TM run on Al2BSb3 [I-4m2, tetragonal] (remark: doubtful: the gap is so narrow that the bands may be crossed or inverted) finished: calculated VBM–CBM gap = 0.1 eV
r2SCAN run on C14 Laves phase Fe2Nb [P63/mmc, hexagonal], V_Nb^{0}, Nb-rich growth conditions finished: unrelaxed E_form = 3.55 eV, change in net magnetisation = -3.9 μ_B
optB88-vdW run on Au4In3Sn3Sb2 [R3m] finished: calculated VBM–CBM gap = 0.0 eV
r2SCAN run on Sr2YNi9 [R-3m] finished: 4d-projected local density of states at the Fermi level per eV per strontium atom = 0.23, 4d-projected local density of states at the Fermi level per eV per yttrium atom = 0.25, 3d-projected local density of states at the Fermi level per eV per nickel atom = 0.63
r2SCAN+rVV10 run on K4SiSe4 [P42/nmc, tetragonal] finished: d_NN(Si–Se) = 2.29 angstrom, d_NN(K–Se) = 3.30 angstrom
r2SCAN+rVV10 run on hexagonal HgO, Fe_Hg, substituted fraction x = 1/12 (remark: doubtful: the moment doesn't fit the electron count, so bands are partly filled on this k-mesh) finished: cell spin magnetic moment = 4.829 μ_B, largest single-site spin moment (m_max) = 3.780 μ_B
r2SCAN+SOC run on ZrGe2F8 [C2/m], holes finished: peak relaxation-time-normalized power factor at 300 K = 19 ×10¹⁰ W/(m K² s), peak relaxation-time-normalized power factor at 600 K = 28 ×10¹⁰ W/(m K² s), peak relaxation-time-normalized power factor at 900 K = 28 ×10¹⁰ W/(m K² s)
r2SCAN+rVV10 with HSE06 band edges run on monolayer MoSSe (Se side down) on Ti2CCl2 (remark: this method failed a lab check: a barrier's change between two contacts, against spectra) finished: electron barrier height = 1.11 eV, hole barrier height = 0.836 eV